1. MnNiSe2 in #164: r²SCAN shifted to the HSE06 gap refractive index at long wavelengths 3.48, electronic permittivity 12.1, refractive index at 589 nm 4.20, birefringence at long wavelengths 0.037, birefringence at 589 nm 0.172, onset of direct absorption at 1 per μm 1.70 eV
2. Mg3PbCs4F12 in #166: r²SCAN shifted to the HSE06 gap refractive index at long wavelengths 1.54, electronic permittivity 2.36, refractive index at 589 nm 1.55, birefringence at long wavelengths 0.002, birefringence at 589 nm 0.002, Abbe number 65
3. C16H12N2O in #2: r²SCAN+rVV10 shifted to the HSE06 gap refractive index at long wavelengths 1.91, electronic permittivity 3.66, refractive index at 589 nm 2.00, birefringence at long wavelengths 0.634, birefringence at 589 nm 0.753, Abbe number 13